Q: What does HSE06 hybrid DFT give for AcZn3Rb2F12 in R-3m?
A: The calculated band gap in one spin channel is 7.65 eV.

Task: estimate the HSE06 hybrid DFT result for AlGa2MnSe6 in C2/c.
Answer: calculated band gap in one spin channel 1.72 eV

Task: estimate the HSE06 hybrid DFT result for KBr2Cl4 in I-42d.
Answer: calculated band gap in one spin channel 3.92 eV

Task: estimate the HSE06 hybrid DFT result for Fe7CoSr8O24 in Pm-3m.
Answer: calculated band gap in one spin channel 1.44 eV

Task: estimate the HSE06 hybrid DFT result for MnLiI4 in P2/m.
Answer: calculated band gap in one spin channel 3.17 eV

Task: estimate the HSE06 hybrid DFT result for LiMn2I6 in P-31m.
Answer: calculated band gap in one spin channel 3.78 eV

Task: estimate the HSE06 hybrid DFT result for BaLaNiO4 in I4mm.
Answer: calculated band gap in one spin channel 3.45 eV

Q: What does HSE06 hybrid DFT give for FeCu3S4 in P-43m?
A: The calculated band gap in one spin channel is 2.10 eV.